| formula | symmetry | case | theory | result |
|---|---|---|---|---|
| Pt2MnAl(1 1 2) surface | I4/mmm | - | DFT (r2SCAN) | surface energy σ 1.49 J/m2 |
| Na3Cd2Cl7 | Cmc21 | - | DFT (r2SCAN) | 4d-projected electron count per Cd site in the occupied bands 10; normalized first moment of the occupied Cd 4d projected density of states about the VBM -6.43 eV; 3p-projected electron count per Cl site in the occupied bands 5.7; normalized first moment of the occupied Cl 3p projected density of states about the VBM -1.13 eV |
| CeCu2Si2 | I4/mmm | - | DFT (r2SCAN) | 5d-projected electron count per Ce site in the occupied bands 2.5; cerium 5d band centre (filled states only, Fermi level at zero) -2.94 eV; 4f-projected electron count per Ce site in the occupied bands 1.1; cerium 4f band centre (filled states only, Fermi level at zero) -0.47 eV; 3d-projected electron count per Cu site in the occupied bands 9.7; copper 3d band centre (filled states only, Fermi level at zero) -3.73 eV |
| Cs2TiF4Cl2 | C2/m | +1.6% biaxial strain in the (001) plane | DFT (PBEsol) | total (electronic + ionic) dielectric constant 6.4 |
| CrVAsO6 | P42nm | - | r2SCAN+U | centroid of the Cr-projected phonon DOS 327 cm-1; centroid of the V-projected phonon DOS 320 cm-1; centroid of the As-projected phonon DOS 297 cm-1; centroid of the O-projected phonon DOS 505 cm-1 |
| CaPdAl6 | P4/mmm | - | hybrid DFT (HSE06) | frequency of the lowest Γ-point optical mode (negative values denote imaginary frequencies) 107.7 cm-1 |
| Ag2MgSiS4 | I-4 | S vacancy (V_S) | r2SCAN with HSE06 band edges | E(+2/0) - E_VBM 0.79 eV; E_CBM - E(+2/0) 2.14 eV; E(0/-1) - E_VBM 2.56 eV; E_CBM - E(0/-1) 0.37 eV |
| Cs3CaIn2Br9 | P-3m1 | - | r2SCAN+rVV10 | E_form -1.66 eV/atom |
| BAl2N3 | Cc | - | DFT (r2SCAN) | theoretical band-gap energy 3.55 eV |
| Y2ScInN | P4/mmm | - | DFT (r2SCAN) | real permittivity ε′ at 633 nm 7.7; imaginary part of the dielectric constant at a wavelength of 633 nm 28 |
| RbCdYBr5Cl | P1 | - | DFT (r2SCAN) | a-axis length 7.113 angstrom; lattice parameter b 7.143 angstrom; lattice constant c 7.509 angstrom; ρ_calc 3.593 g/cm³; average nearest-neighbor distance 2.792 angstrom; minimum first-shell distance around Y 2.631 angstrom |
| NiZn5 | Amm2 | - | DFT (r2SCAN) | mean Bader charge on nickel atoms -0.28 e; mean Bader charge on zinc atoms 0.06 e |
| Hf4N3 | C2/m | - | DFT (r2SCAN) | CIELAB lightness L* 74; CIELAB a* 0.00; CIELAB b* 7; chroma in the CIE L*a*b* colour space 7 |
| Cs2MgCrS4 | Fddd | - | r2SCAN+rVV10 | electron density-of-states effective mass 7.4 m_e; NC (300 K) 5e+20 cm⁻³; energy offset of the next same-spin conduction band 0.00 eV; hole effective mass mh* 16 m_e; valence band DOS mass 9.7 m_e; effective density of states at the valence band edge at 300 K 7.6e+20 cm⁻³ |
| CaIn2ZrO6 | R3 | - | hybrid DFT (HSE06) | theoretical Eg^dir 4.30 eV; theoretical band gap in the presence of spin-orbit coupling 4.27 eV |
| ZnGa4Al | C2/c | - | DFT (r2SCAN) | free-carrier plasma energy without interband screening 9.18 eV; smallest principal Drude plasma energy ħω_p 8.47 eV; position of the lowest plasmon resonance 13.85 eV; −Re(ε)/Im(ε) at a wavelength of 633 nm 1.8; percentage of solar radiation absorbed by an opaque slab 12 %; visible light transmittance of a 10 nm film 9 % |